monoclinic Au2Cs2Se3TeZn2 (Cm) by HSE06 hybrid DFT => average nearest-neighbor distance around Se (CN = 3) 2.487 Å, average nearest-neighbor distance around Te (CN = 3) 2.664 Å